First-principles data

| Compound | Symmetry | Functional | Cell volume V (Z = 4) [Å³] | Volume per atom [Å³] |
|---|---|---|---|---|
| Y4SnPTe2 | Imma | r2SCAN+rVV10 | 889.9 | 27.81 |